## Pb2NbO2(SeO3)2Cl in P21
DFT-LDA results
cell volume V: 435.1 Å³
number of atoms in the cell: 28

## Li2SiN2 in I4/mmm
DFT-LDA results
unit cell volume (10 atoms): 129.5 Å³

## SrRhIrAs2 in I-4m2
r²SCAN results
volume of the unit cell (10 atoms): 200.6 Å³

## BaYPt2 in Amm2
PET-MAD-S 1.6 (machine-learned potential) results
conventional cell volume: 211.6 Å³
number of formula units Z: 2

## Bi2O2IBr in P4mm
r2SCAN+rVV10 results
cell volume: 136.4 Å³
number of atoms in the cell: 6

## TaAg3 in Pm-3m
DFT-LDA results
unit cell volume (4 atoms): 66.55 Å³
volume per atom: 16.64 Å³

## SrAg2Se2 in P-3m1
HSE results
unit-cell volume (5 atoms): 125.1 Å³

## Ga4P2AsSb in Amm2
PET-OMat-S (machine-learned potential) results
unit cell volume: 380.5 Å³
number of formula units Z: 2

## TaNb3 in Cmcm
GGA-PBEsol results
cell volume V (16 atoms): 280.6 Å³

## YbOs2P2 in I4/mmm
r²SCAN results
unit cell volume (Z = 2): 157.2 Å³

## IrCuAl2 in P4/mmm
PET-OMat-S (machine-learned potential) results
cell volume V (Z = 1): 54.14 Å³

## AlYZn4 in P6/mmm
optPBE-vdW results
unit-cell volume: 108.2 Å³
number of formula units Z: 1

## TiNbWAl in I-4m2
GGA-PBEsol results
volume of the conventional unit cell: 128.7 Å³
number of formula units Z: 2

## ZnSn4Se5 in R-3m
r²SCAN results
unit cell volume (hexagonal axes, 30 atoms): 764.5 Å³

## KSbSe2 in C2/c
HSEsol results
unit cell volume (16 atoms): 510.9 Å³

## BaSiCl4F2 in I4/mmm
DFT-LDA results
volume of the conventional unit cell: 447.9 Å³
number of atoms in the cell: 16